Calculated properties

r²SCAN+rVV10 predicts that Pb5GeO8 (P-1) has a photon energy at which the absorption coefficient reaches 10 μm⁻¹ of 2.867 eV, a reflectance at 589 nm of 20.87 %, a refractive index at 589 nm of 2.682, an absorption index k at 589 nm of 0.000, a refractive index at 193 nm of 1.782 and an absorption index k at 193 nm of 1.466.

PET-OMat-S (machine-learned potential) predicts that ordered Rb0.5Na0.5CuH2 (F-43m, #216) has a speed of sound (longitudinal, polycrystalline) of 3.773 km/s, an isotropic aggregate V_S of 1.728 km/s and a Debye temperature from elastic wave velocities of 242.0 K.